Compound, Symmetry, Method, Result
Bi8Ni2Mn7, No. 164, r2SCAN+rVV10, volume of the unit cell (Z = 1) 378.9 Å³; volume per atom 22.29 Å³
VGaAg4O6, No. 31, r²SCAN, cell volume V 348.0 Å³; number of formula units Z 2